Computed values

Hf3Zr3FeSe2 (space group P31m), 2 + 2 superlattice; r²SCAN; calculated band gap: 0.00 eV
TmFe4Si2 (space group Pnnm); r²SCAN (remark: metallic, and in good metals electrons carry most of the heat); bulk over shear modulus: 1.87; longitudinal sound speed: 5.69 km/s; transverse sound speed: 3.18 km/s; mean sound speed: 3.54 km/s; Debye temperature: 438 K; minimum lattice thermal conductivity: 1.2 W/(m K)
Rb2KTlI4 (space group P2/m); LDA (remark: doubtful); hole mass (harmonic mean over directions): 1.227 m_e
RbMgSbCl6 (space group P312); GGA-PBEsol; bulk modulus: 16 GPa
MoBr3 (space group Pmmn); revPBE (remark: it relaxed far from the starting structure); formation energy: -0.62 eV/atom; vs observed: MoBr3 (phase not stated): formation enthalpy = -284 kJ/mol (298 K)
MgHfO3 (space group R3c); r²SCAN; calculated band gap: 5.91 eV
LaAl4 (space group Imma); r²SCAN; permittivity at 633 nm (ε1): -10; permittivity at 633 nm (ε2): 35
Ni2MoTe6 (space group C2/m); rVV10 (remark: not the ground state); volume: 25.5 Å³/atom
InSb3STeSe4 (space group Cm); PET-OMAD-S+D3(BJ) (machine-learned potential); formation energy: -0.31 eV/atom
Ga3O3(PO4) (space group R3m), H(i) center, in the growth that favours it most; r2SCAN with HSE06 band edges; formation energy with Fermi level in mid gap: 0.50 eV
LaRhIrSb2 (space group P4/nmm); r²SCAN; log moment slope with log volume: 2.10; hydrostatic bulk modulus: 131 GPa
marcasite CrSb2; GGA-PBE; formation energy: 0.05 eV/atom